First-principles data

rhombohedral YAuTe₂ (R3m, No. 160)
functional: r2SCAN+rVV10
remark: without LO-TO splitting
ω_max(Γ): 168 cm⁻¹